{"compound": "KBrF6", "space_group": "R-3m", "system": "holes", "method": "HSE06+SOC", "600 K Seebeck coefficient when doped to 1e+18 carriers per cubic centimeter [μV K⁻¹]": 784, "600 K Seebeck coefficient when doped to 1e+19 carriers per cubic centimeter [μV K⁻¹]": 585, "600 K Seebeck coefficient when doped to 1e+20 carriers per cubic centimeter [μV K⁻¹]": 387, "600 K Seebeck coefficient when doped to 1e+21 carriers per cubic centimeter [μV K⁻¹]": 195}